[r2SCAN+rVV10] C15H14O5S (P-1, no. 2): mean electron mass = 43.00 electron masses
[r2SCAN+rVV10] Cs2PdBrCl3 (Amm2, no. 38): mean electron mass = 1.40 electron masses
[HISS] Si2H8NO2P (P21/c, no. 14): mean electron mass = 1.31 electron masses
[HSE06+D3(BJ)] ordered HfSe1.75S0.25 (Pm, no. 6): mean electron mass = 0.39 electron masses